Calculated properties

formula, space group, theory, remark, result
RbAgF6, R-3, r²SCAN, -, unit cell volume (hexagonal axes) 376.1 Å³; number of atoms in the cell 24
NaCaInF6, P3, PBEsol, -, unit cell volume (9 atoms) 104.2 Å³
Tl2TeCl4I2, I4/m, HSE06, -, unit cell volume (18 atoms) 638.9 Å³
Sr2In6Si, P-3m1, r²SCAN+SOC, -, unit cell volume 243.9 Å³; number of atoms in the cell 9; volume per atom 27.10 Å³
cubic ZnO2, -, r²SCAN50, -, unit cell volume 111.5 Å³; number of formula units Z 4
Ca2Pm3Tl4, P-3m1, r²SCAN, -, unit cell volume (Z = 1) 267.7 Å³; volume per atom 29.74 Å³
La2Ir3PtGa4, P-4m2, r²SCAN, -, unit cell volume (10 atoms) 189.9 Å³
MnRuPdAl, F-43m, PBEsol, not the ground state, unit cell volume (16 atoms) 215.8 Å³